Calculated properties

DFT-r2SCAN gives NiAg6Al2 [I4/mmm] a volume of the conventional unit cell (Z = 2) of 283.5 Å³. DFT-PBEsol gives BeZn3Se4 [No. 121] a volume of the conventional unit cell (16 atoms) of 333.3 Å³. r2SCAN+rVV10 gives ordered CuIn0.5Al0.5Te2 [No. 82] a unit cell volume (16 atoms) of 454.2 Å³. PET-MAD-S 1.6 (machine-learned potential) gives 18H-SiC [P3m1] a volume of the conventional unit cell of 372.8 Å³, a number of formula units Z of 18 and a volume per atom of 10.36 Å³. DFT-r2SCAN predicts that Ca3Cu4 [No. 166] has a cell volume (hexagonal axes, Z = 3) of 492.9 Å³. DFT-PBEsol gives ordered LaTlS0.5Se1.5 [No. 156] a volume of the unit cell (8 atoms) of 241.1 Å³. DFT-r2SCAN predicts that KLiCdS2 [P2/c] has a cell volume (10 atoms) of 262.2 Å³. DFT-PBEsol predicts that Hg4SeS3 [No. 215] has a cell volume V of 211.0 Å³ and a number of formula units Z of 1.